| formula | symmetry | system | theory | remark | result |
|---|---|---|---|---|---|
| CuAu-ordered AlGaN2 | - | temperature: 300, grain: 20 | Boltzmann equation in r²SCAN | - | r2SCAN BTE lattice thermal conductivity at 300 K, averaged over x, y and z 145.14 W m⁻¹ K⁻¹; κ_lat along the lowest-conductivity axis (T = 300 K, BTE, r²SCAN) 118.59 W m⁻¹ K⁻¹; κ_L,max/κ_L,min at 300 K (r2SCAN, BTE) 1.34; average frequency-normalised phonon linewidth at 300 K (Boltzmann transport, r2SCAN) 0.33 %; wave-like tunneling fraction of the lattice thermal conductivity at 300 K from the Boltzmann transport equation with r2SCAN 0.04 %; r2SCAN orientationally averaged lattice thermal conductivity κ_lat for 20 nm grains at 300 K 18.2 W m⁻¹ K⁻¹ |
| Mg5Pt4Ag | P4/mmm | - | r2SCAN | metallic, and in good metals electrons carry most of the heat | bulk modulus divided by modulus of rigidity 2.15; v_l 4.19 km s⁻¹; transverse acoustic velocity 2.24 km s⁻¹; mean acoustic wave velocity 2.50 km s⁻¹; θ_D 296 K; κ_ph,min 0.76 W m⁻¹ K⁻¹ |
| CsO8 | Immm, no. 71 | - | r²SCAN+rVV10 shifted to the HSE06 gap | - | refractive index in the long-wavelength limit 2.14; high-frequency relative permittivity 4.56; birefringence in the long-wavelength limit 0.698; optical anisotropy Δn (589 nm) 5.786; direct-transition absorption onset at α = 1 × 10⁴ cm⁻¹ 1.51 eV |
| stannite copper magnesium tin sulfide | - | Cu-site Zn (ZnCu), Δμ at the growth limit of lowest defect ΔH_f | r²SCAN with HSE06 band edges | further charges may be stable | energy of formation for net charge +1 with the electron chemical potential at the VBM -0.35 eV |
| Li2CoF4 | C2/m | - | r²SCAN+U | - | m_e* (DOS) 27 m_0; effective density of states for electrons at T = 300 K 3.6e+21 cm⁻³; energy offset of the next same-spin conduction band 0.00 eV; effective mass of holes 13 m_0; DOS effective mass m*_DOS (holes) 18 m_0; effective density of states at the valence band edge at 300 K 1.9e+21 cm⁻³ |
| CdMg4S3Te2 | Imm2, no. 44 | - | HLE17 | - | theoretical bandgap 2.27 eV |
| Ag8S6Si | Pmn2_1, no. 31 | - | r²SCAN shifted to the HSE06 gap | - | theoretical offset of the absorption onset above the band gap 0.07 eV; direct-transition absorption onset at α = 10 × 10⁴ cm⁻¹ 2.88 eV; absorption coefficient at 589 nm from direct transitions 5.8 per μm; ideal solar cell efficiency for a 0.5 μm thick absorber with direct absorption only 30.7 % |
| Ga0.65Sc0.35TaO4 | P2/c, no. 13 | disordered solid solution | HSE06 | - | theoretical SOC-corrected band gap 5.20 eV; theoretical minimum direct band gap 5.50 eV; theoretical E_g bowing factor 1.04 eV |
| Ga3Ru4Sn | P4/mmm, no. 123 | - | r2SCAN | - | ρλ along the worst axis 8.88 ×10⁻¹⁶ Ω m² |
| CoMn2Pd | P4/mmm, no. 123 | - | r2SCAN | - | volume-normalized absorption cross section of a small nanosphere in water (400–700 nm) 16 μm²/μm³; volume-normalized absorption cross section of a small nanosphere in water (700–1350 nm) 6.8 μm²/μm³ |
| BiO7Y3 | P-1, no. 2 | Bi-on-Y antisite defect (BiY), Wyck. 2i, x/a = 0.46, y/b = 0.99, z/c = 0.25 | r²SCAN with HSE06 band edges | further charges may be stable | transition level ε(+2/+1) measured from the VBM 1.66 eV; transition level ε(+2/+1) measured down from the CBM 1.39 eV; transition level ε(+1/0) measured from the VBM 1.76 eV; transition level ε(+1/0) measured down from the CBM 1.29 eV |
| Ag2Ga3Al | C2/m | - | r2SCAN | - | mean atoms-in-molecules (AIM) basin volume for Ag 19.7 Å^3; mean atoms-in-molecules (AIM) basin volume for Ga 18.7 Å^3; mean atoms-in-molecules (AIM) basin volume for Al 12.3 Å^3 |